First-principles data

r2SCAN + SOC predicts that holes in Sb3O4Cl (space group P2/c) has a (PF/τ)_max (300 K) of 12 ×10¹⁰ W/(m K² s), a (PF/τ)_max (600 K) of 23 ×10¹⁰ W/(m K² s) and a (PF/τ)_max (900 K) of 28 ×10¹⁰ W/(m K² s).

r2SCAN predicts that cubic Ba4Zr3TeO12 (space group Im-3m) has an elastic shear modulus of 88 GPa and a Young modulus of 222 GPa.

PBEsol+DMFT at 600 K with a fixed double counting, paramagnetic gives rhombohedral Cr6Co3NiSi2C2 (space group R-3m) (double counting: fixed, bands: pbesol, kelvin: 600) a paramagnetic DMFT band gap of 0.0 eV, a ratio of the DMFT effective mass to the band mass of 1.76, a DMFT-calculated electronic heat capacity coefficient per f.u. of 103.7 mJ/(mol K²), a largest long-time local moment (z component, paramagnetic DMFT) of 0.82 μ_B and a largest equal-time local moment along one axis in DMFT of 2.15 μ_B.

r2SCAN gives sulfur dissolved at low concentration in orthorhombic ScGe2 (space group Cmcm) (remark: it replaces Ge) an enthalpy of dissolution per solute atom at saturation of 1.52 eV and a ΔV of -3.3 Å³ per solute atom.

r2SCAN gives cubic BaSrBiSbO6 (space group F-43m) an E_f of -2.18 eV per atom.

HSE06 gives D022 Pd3In (P = 7.5 GPa) a minimum optical phonon frequency ω_min at the Γ point (imaginary modes negative) of 148.4 cm-1.

RPBE predicts that trigonal Ba3MgNb2O9 (space group P-3m1) has an E_f of -2.74 eV per atom.

r2SCAN gives cubic ZrFe4Ga (space group F-43m) a zz component of the Zr electric-field-gradient tensor in its principal axis system of 0.00 ×10²¹ V/m², a zz component of the Fe electric-field-gradient tensor in its principal axis system of -8.31 ×10²¹ V/m², an asymmetry parameter η of the Fe EFG tensor of 0.00 and a zz component of the Ga electric-field-gradient tensor in its principal axis system of 0.00 ×10²¹ V/m².

r2SCAN with HSE06 band edges gives Zn on Sc's site in ScRhF6 (space group R-3) (remark: further charges may be stable) a transition level ε(0/-1) measured from the VBM of 1.74 eV and a transition level ε(0/-1) measured down from the CBM of 2.58 eV.

r2SCAN gives Ba2Sn (space group Pnma) a Ba 5p electron count per atom (filled states) of 6.0, a centroid of the occupied Ba 5p PDOS (E_VBM = 0) of -14.21 eV, a Sn 5s electron count per atom (filled states) of 1.7, a centroid of the occupied Sn 5s PDOS (E_VBM = 0) of -6.26 eV, a Sn 5p electron count per atom (filled states) of 4.4 and a centroid of the occupied Sn 5p PDOS (E_VBM = 0) of -0.89 eV.

r2SCAN predicts that Cu6GaAl3 (space group P21/m) has a Cu 3d electron count per atom (filled states) of 9.7, a mean energy of the filled copper 3d states measured from the Fermi level of -3.79 eV, a Ga 4s electron count per atom (filled states) of 1.2, a mean energy of the filled gallium 4s states measured from the Fermi level of -7.32 eV, a Ga 4p electron count per atom (filled states) of 2.8 and a mean energy of the filled gallium 4p states measured from the Fermi level of -4.11 eV.

LDA gives ZnY3N (space group Pmmm) a minimum optical phonon frequency ω_min at the Γ point (imaginary modes negative) of 66.47 cm-1.

r2SCAN gives tetragonal FeSnAl (space group I4mm) a density of states within about 0.2 eV of the Fermi energy of 0.175 states/eV per atom, an average Fermi velocity of 6.399 10⁵ m/s, a spin polarisation in the vicinity of the Fermi level of 90.89 % and a maximum local spin moment of 1.411 μ_B.

SevenNet-0 (machine-learned potential) predicts that Mg5S4Te (space group I-4) has a minimum optical phonon frequency ω_min at the Γ point (imaginary modes negative) of 87.95 cm-1.

In experiments on B (β-rhombohedral, R-3m), the hole mass is 1.8 m_e. HSE06 with spin-orbit coupling where it matters, averaged at 300 K, over all directions gives gamma-orthorhombic B an average effective mass of holes with the HSE06 hybrid functional of 0.54 m₀.

r2SCAN gives AuPb3 on GaAs(001) an interfacial energy of 0.58 J/m2.

r2SCAN predicts that FePt6Zn5 (space group Immm) has a N(E_F) including spin-orbit coupling of 0.26 per eV per atom and a cohesion energy calculated with SO coupling of 4.11 eV per atom.

r2SCAN gives SrScPO (space group Pmc21) a m_e*[001] of 0.64 m₀, a m_e*[100] of 1.4 m₀ and an electron m* (∥ b) of 2.3 m₀.

r2SCAN gives tetragonal IrAl5 (space group I4/mcm) a nearest-neighbour bond length d(Ir–Al) of 2.42 Å.

HSE06 + SOC predicts that free carriers (electrons) in norsethite BaMg(CO3)2 (space group R-3m) has a Seebeck coefficient at 600 K and a carrier concentration of 1e+18 cm⁻³ of -606 μV K⁻¹, a Seebeck coefficient at 600 K and a carrier concentration of 1e+19 cm⁻³ of -410 μV K⁻¹, a Seebeck coefficient at 600 K and a carrier concentration of 1e+20 cm⁻³ of -224 μV K⁻¹ and a Seebeck coefficient at 600 K and a carrier concentration of 1e+21 cm⁻³ of -82 μV K⁻¹.

r2SCAN predicts that Ti4TaMo (space group C2/m) has a 3d-projected local density of states at the Fermi level per eV per titanium atom of 1.15, a 5d-projected local density of states at the Fermi level per eV per tantalum atom of 1.00 and a 4d-projected local density of states at the Fermi level per eV per molybdenum atom of 0.51.

r2SCAN gives monoclinic AgBi3O6 (space group P2/m) an incompressibility of 86 GPa.

r2SCAN + SOC predicts that free carriers (electrons) in monoclinic Ag3BiCd2O6 (space group C2/m) (remark: The undoped crystal's own electrons and holes change the coefficient by 10 μV/K or more up to 10¹⁹ per cm³ at 300 K, up to 10²⁰ at 600 K and up to 10²⁰ at 900 K, and the second set's often at heavier doping and lower temperature too. Those values, of which some even have their sign reversed, hang on the overlap, and on giving electrons and holes the same relaxation time. r2SCAN can close a real gap. HSE06 gives these bands a gap of 0.76 eV) has a Seebeck coefficient at 600 K and a carrier concentration of 1e+18 cm⁻³ of -4 μV K⁻¹, a Seebeck coefficient at 600 K and a carrier concentration of 1e+19 cm⁻³ of -9 μV K⁻¹ and a Seebeck coefficient at 600 K and a carrier concentration of 1e+20 cm⁻³ of -45 μV K⁻¹.

r2SCAN predicts that monoclinic Sr2V2O7 (space group C2/m) has an elastic shear modulus of 22.8 GPa, a Young modulus of 61.3 GPa, a lateral contraction ratio ν of 0.34, a crystallographic density D_x of 3.57 g/cc, a bulk modulus B of 61.1 GPa and an elastic anisotropy index Aᵁ of 4.9.